- alpha-zirconium (P63/mmc): CHGNet 0.3.0 (machine-learned potential) volume of the conventional unit cell (2 atoms) 46.91 Å³, volume per atom 23.45 Å³
- beta-gallium monosulfide: r2SCAN+rVV10 unit cell volume (Z = 4) 172.7 Å³
- NdCoSi2 (Cmcm): r2SCAN volume of the conventional unit cell 274.1 Å³, number of formula units Z 4
- Cs2PdTe2 (Immm): HSE06 cell volume V (Z = 2) 390.7 Å³, volume per atom 39.07 Å³
- CaY2O4 (Fd-3m): SevenNet-0 (machine-learned potential) volume of the conventional unit cell (Z = 8) 907.3 Å³
- tetragonal copper nitroprusside (FeCuC5N6O): HSE06 unit cell volume (28 atoms) 555.9 Å³, volume per atom 19.85 Å³
- Ba2ZnSn3 (Pmm2): r2SCAN volume of the unit cell 201.3 Å³, number of formula units Z 1, volume per atom 33.55 Å³
- lithium hexafluoroniobate (LiNbF6) (R-3): r2SCAN+rVV10 cell volume (hexagonal axes) 296.4 Å³, number of formula units Z 3